Simulation summary

- Bi4O5S [Aea2]: r2SCAN+rVV10 cell volume V 1456 Å³, number of atoms in the cell 80
- Hf2Pt5Sc2U [Cmcm]: r²SCAN unit-cell volume 776.8 Å³, number of atoms in the cell 40
- Ca2Cu2Ga [Immm]: MACE-MPA-0 (machine-learned potential) unit cell volume (Z = 2) 213.1 Å³
- Co2GaGe [Fm-3m]: PBEsol conventional cell volume 186.8 Å³, number of formula units Z 4
- HfMoS4 [Pm]: HSE06+D3(BJ) unit cell volume (Z = 1) 110.6 Å³
- Cu2GeO6Zr [P2/c]: r²SCAN conventional cell volume 871.2 Å³, number of atoms in the cell 80, volume per atom 10.89 Å³
- C14H24Ge2 [C2/m]: PET-OMAD-S+D3(BJ) (machine-learned potential) unit cell volume (Z = 2) 745.9 Å³
- Mg3Cd2HgTe6 [P3m1]: r²SCAN volume of the unit cell (12 atoms) 414.6 Å³
- CdTiSnSe4Br2 [P3m1]: r2SCAN+rVV10 volume of the conventional unit cell 231.1 Å³, number of atoms in the cell 9
- Tl2PdAs2Se5 [P-1]: r2SCAN+rVV10 unit-cell volume 547.0 Å³, number of formula units Z 2
- BaBi2Ca2 [P-3m1]: r2SCAN+rVV10 unit cell volume (5 atoms) 200.7 Å³
- IrSbSc [F-43m]: r²SCAN volume of the unit cell (Z = 4) 251.2 Å³
- Ca3HfO9Si2 [P2_1/c]: r²SCAN cell volume (60 atoms) 777.6 Å³, volume per atom 12.96 Å³
- B1 aluminum nitride: r²SCAN unit cell volume 65.63 Å³, number of formula units Z 4, volume per atom 8.204 Å³
- D019 InNi3: r²SCAN cell volume (Z = 2) 101.4 Å³
- orthorhombic cadmium stannate: HSE06 volume of the conventional unit cell (Z = 2) 177.1 Å³